According to DFT-r2SCAN, ordered Mn3Fe3Ge0.5Si1.5 (R-3m, No. 166) has a net spin moment of 0.0 Bohr magnetons per atom. At the r2SCAN + SOC level, electrons in Ba2CaTeO6 (Fm-3m) shows an absolute Seebeck coefficient S(T = 600 K) at doping level N = 1e+18 cm⁻³ of -492 uV/K, an absolute Seebeck coefficient S(T = 600 K) at doping level N = 1e+19 cm⁻³ of -297 uV/K, an absolute Seebeck coefficient S(T = 600 K) at doping level N = 1e+20 cm⁻³ of -124 uV/K and an absolute Seebeck coefficient S(T = 600 K) at doping level N = 1e+21 cm⁻³ of -60 uV/K. According to DFT-r2SCAN, silver nickel chromium selenide (Ag2NiCr3Se8) (R-3m, No. 166) has a local magnetic moment on Ag of -0.06 Bohr magnetons, a local magnetic moment on Ni of 0.42 Bohr magnetons and a local magnetic moment on Cr of 2.86 Bohr magnetons. According to DFT-r2SCAN, Cu3Zn2Ga intermetallic (P-3m1, No. 164) has a spin polarization of the current (negative for minority spin) of 0.00 %, a minimum plasma frequency over all directions of 8.27 eV, a maximum plasma frequency over all directions of 8.86 eV, a ρλ product of 9.1 10⁻¹⁶ Ω m², a resistivity times electron mean free path along the axis where the product is smallest of 8.6 10⁻¹⁶ Ω m² and a ρ_0λ along the worst transport axis of 10.4 10⁻¹⁶ Ω m².